Computed values

Crystal & Space group & Case & Method & Result \\
\hline
SrPdAgSb$_2$ & P4/nmm, tetragonal & - & r2SCAN & calculated E$_g$ (with SOC) 0.00 eV \\
TaNbSe3 & P21/m & - & r2SCAN & real part ε$_1$ of the complex permittivity for 633 nm light 11; imaginary part of the relative permittivity at 633 nm 8.5 \\
calcium metavanadate & C2/m, monoclinic & substitutional Cl impurity at the O site (Cl$_{\mathrm{O}}$), on the 4i (0.09, 0, 0.73) site & r²SCAN with HSE06 band edges & number of unpaired electrons (q = +1) 0.00; number of unpaired electrons (q = 0) 1 \\
HfPdSi & Pnma & - & r2SCAN & reflectance at 450 nm 48 %; reflectance at 550 nm 53 %; reflectance at 633 nm 57 %; reflectance at 650 nm 56 % \\